Calculations on Sc4Ir3Ga (space group P4/mmm, #123) with r²SCAN yield a zz component of the Sc electric-field-gradient tensor in its principal axis system of 1.54 ×10²¹ V/m², a η of the EFG at Sc of 0.98, a modulus of the scandium nuclear quadrupole coupling e²Qq/h of 8.22 MHz, a maximum scandium nuclear quadrupole resonance (NQR) frequency of 1.58 MHz, a zz component of the Ga electric-field-gradient tensor in its principal axis system of 0.11 ×10²¹ V/m² and a η of the EFG at Ga of 0.00.